DFT results

O0.6667Ti0.3333 glass, fluorine substitutional on oxygen (F_{O}); hybrid DFT (HSE06) (remark: this method missed its lab check; a learned potential made the glass; only 2 of 6 sites gave a value); trap level σ over sites (vertical transition -1 → 0, energies from Ev): 0.01 eV